Computed values

According to MACE-MPA-0+D3(BJ) (machine-learned potential), Cd1 O6 Rb2 S1 Se1 (#160) has a unit-cell volume (hexagonal axes) of 562.3 Å³, a number of atoms in the cell of 33 and a volume per atom of 17.04 Å³. At the r2SCAN level, Ba4 Co1 Nb1 O12 Ta2 (#166) shows a conventional cell volume (hexagonal axes, 60 atoms) of 828.0 Å³.